Calculated properties

DFT (r2SCAN) gives orthorhombic Ca$_{2}$AgAu$_{2}$ [Immm] a cell volume of 234.7 Å³ and a number of atoms in the cell of 10. revTPSS gives monoclinic Pb$_{6}$Te$_{2}$SSe$_{3}$ [Cm] a cell volume of 736.3 Å³, a number of atoms in the cell of 24 and a volume per atom of 30.68 Å³.